DFT results

compound	space group	system	theory	average lattice thermal conductivity at 300 K for a grain size of 20 nm (BTE, machine-learning potential) [W m-1 K-1]
Mg₂ZnN₂	I4/mmm, tetragonal	temperature: 300, grain: 20	Boltzmann equation in PET-MAD, on a structure that the potential relaxed and DFT didn't	11.21